Calculated properties

We ran RPA, on RPBE's structures on the (001) surface of NiPd2Te2 [C2] (sites: 1) and found that its ΔE_ads of OH at the RPA level is 0.99 eV.